{"compound": "La2PtCu3Ge4", "space_group": "P-4m2", "method": "r2SCAN", "average volume per atom [Å³ per atom]": 18}
{"compound": "Na2HgSe2", "space_group": "I4/mmm", "method": "r²SCAN+rVV10 shifted to the HSE06 gap", "theoretical absorption onset energy minus bandgap [eV]": 0.56, "photon energy hν at the 10 per micron onset of direct absorption [eV]": 3.90, "direct contribution to the absorption coefficient at 589 nm [per μm]": 0.00, "ideal solar cell efficiency for a 0.5 μm thick absorber with direct absorption only [%]": 9.5}
{"compound": "DyHoMgS4", "space_group": "Imma", "method": "r²SCAN shifted to the HSE06 gap", "refractive index in the long-wavelength limit": 2.25, "electronic contribution to the dielectric constant": 5.06, "optical constant n at 589 nm": 2.36, "birefringence in the long-wavelength limit": 0.000, "birefringence at a wavelength of 589 nm": 0.001, "photon energy hν at the 1 per micron onset of direct absorption [eV]": 3.48}
{"compound": "SrCa2Se3", "space_group": "P-3m1", "system": "Sr on Ca's site, in the growth that favours it most", "method": "r²SCAN+rVV10 with HSE06 band edges", "defect formation energy ΔH_D,q (q = 0, E_F = E_V) [eV]": 0.08}
{"compound": "YMgScSe4", "space_group": "Imma", "system": "calculated at 600 K", "method": "r²SCAN+rVV10", "cutoff frequency for 50% of the phonon heat transport [1/cm]": 35, "cutoff frequency for 90% of the phonon heat transport [1/cm]": 99}
{"compound": "GdIrAl2", "space_group": "Cmcm", "method": "r2SCAN", "average volume per atom [Å³ per atom]": 19}
{"compound": "La8IrPt2", "space_group": "C2/m", "method": "r2SCAN", "electron occupation of the 5d subshell per platinum atom": 8.9, "mean energy of the filled platinum 5d states measured from the Fermi level [eV]": -3.58}
{"compound": "ordered Rb0.75K0.25TlCl2", "space_group": "R-3m", "method": "r²SCAN+rVV10", "one-dimensional rms displacement of Rb atoms at 298 K [Å]": 0.175, "one-dimensional rms displacement of K atoms at 298 K [Å]": 0.176, "one-dimensional rms displacement of Tl atoms at 298 K [Å]": 0.182, "one-dimensional rms displacement of Cl atoms at 298 K [Å]": 0.187}
{"compound": "IrSCl", "space_group": "P3m1", "method": "r²SCAN+rVV10", "effective hole mass parallel to the ab plane [mₑ]": 1.2, "hole mass parallel to the c-axis [mₑ]": 1.7}
{"compound": "Tm2Ni12P7", "space_group": "P-6", "system": "neutral P vacancy defect (Vac_P), 1e, (x, y, z) = (2/3, 1/3, 0), μ_P at the P-rich limit", "method": "r2SCAN", "E_f (unrelaxed) [eV]": 2.27, "change in net magnetisation with 4f moments omitted [μ_B]": 0.0}
{"compound": "BaMg5Zn2", "space_group": "Immm", "method": "r2SCAN", "Ba 5d partial density of states at the Fermi level per eV per Ba atom": 1.07, "Zn 3d partial density of states at the Fermi level per eV per Zn atom": 0.005}
{"compound": "MgFe3Rh4", "space_group": "R-3m", "method": "r2SCAN", "d(log moment)/d(log volume)": 0.28, "bulk modulus −V(∂P/∂V) [GPa]": 190}
{"compound": "PuBr3-type dysprosium(III) chloride", "system": "calculated at 300 K", "method": "r²SCAN+rVV10", "lattice thermal conductivity κ_L [W/(m·K)]": 3.2, "lattice thermal conductivity without isotope scattering [W/(m·K)]": 3.2, "phonon thermal conductivity κ_ph in grains of size 100 nm [W/(m·K)]": 2.3, "thermal diffusivity due to phonons [mm²/s]": 1.9, "C_V [MJ/(m³ K)]": 1.66, "heat-capacity-weighted anharmonic linewidth (% of frequency)": 2.8}
{"compound": "MnPd3Au2", "space_group": "Cmmm", "method": "r2SCAN", "d(log moment)/d(log volume)": 0.08, "bulk modulus −V(∂P/∂V) [GPa]": 158}
{"compound": "Au contact on 4H-SiC (000-1)", "method": "r²SCAN with HSE06 band edges", "remark": "this method failed its lab check", "n-type SBH [eV]": 1.12, "p-type SBH [eV]": 2.02, "experiment": "Au on SiC (4H): Schottky barrier for electrons = 1.73 eV ((0001) face, Si face, zero-field barrier, I-V), Schottky barrier for holes = 1.49 eV ((0001) face, p-type, C-V)"}
{"compound": "YSF", "space_group": "Pnma", "method": "r2SCAN", "main component V_zz of the EFG tensor at Y [×10²¹ V/m²]": 2.38, "EFG asymmetry parameter η at the Y site": 0.94, "main component V_zz of the EFG tensor at S [×10²¹ V/m²]": -1.54, "EFG asymmetry parameter η at the S site": 0.15, "magnitude of the S quadrupole coupling constant [MHz]": 2.58, "S NQR frequency ν_NQR (highest line) [MHz]": 1.30}